Task: estimate the r²SCAN result for tetragonal Y$_{2}$MgIr$_{3}$Ge$_{4}$ [P$\bar{4}$m2, no. 115].
Answer: mean Bader atomic volume of yttrium 15.6 Å3, mean Bader atomic volume of magnesium 5.6 Å3, mean Bader atomic volume of iridium 24.8 Å3 and mean Bader atomic volume of germanium 18.0 Å3

Task: estimate the r²SCAN result for hexagonal La$_{2}$Ga$_{3}$Ge [P$\bar{6}$m2, no. 187].
Answer: mean Bader atomic volume of lanthanum 24.1 Å3, mean Bader atomic volume of gallium 22.6 Å3 and mean Bader atomic volume of germanium 25.3 Å3

Task: estimate the r²SCAN result for K4I2O9 [P63/mmc].
Answer: mean Bader atomic volume of potassium 20.5 Å3, mean Bader atomic volume of iodine 9.1 Å3 and mean Bader atomic volume of oxygen 17.4 Å3

Task: estimate the r²SCAN result for L12 Cu$_{3}$Au [Pm$\bar{3}$m, no. 221].
Answer: mean Bader atomic volume of copper 11.3 Å3 and mean Bader atomic volume of gold 18.1 Å3